First-principles data

According to r2SCAN meta-GGA, Ca2PtGeSi2 [Fmmm] has an electric field gradient V_zz at Ge of -5.30 ×10²¹ V/m², an unsigned quadrupole coupling constant (QCC) of Ge of 25.1 MHz, a highest Ge NQR frequency of 4.19 MHz and an electric field gradient V_zz at Si of -2.36 ×10²¹ V/m².
At the r2SCAN meta-GGA level, HgAg4Si2S7 [Cc] shows an incompressibility of 53 GPa.